| compound | symmetry | case | method | result |
|---|---|---|---|---|
| AsFBr2 | Cm, No. 8 | in the unit cell of AsFCl2 | rev-vdW-DF2 | bulk modulus K 17 GPa |
| BiYSr2Se5 | C2/m, No. 12 | nonmagnetic calculation | r²SCAN | volume 31.6 Å3/atom |
| NiBi2O6 | P42/mnm, No. 136 | - | r²SCAN+U | shear modulus G 67 GPa; Young modulus 175 GPa |
| HgCu2SiTe3Se | Cm, No. 8 | aluminum-for-silicon substitution | r²SCAN+rVV10 with HSE06 band edges | ε(0/-) − Ev 0.02 eV; Ec − ε(0/-) 0.68 eV |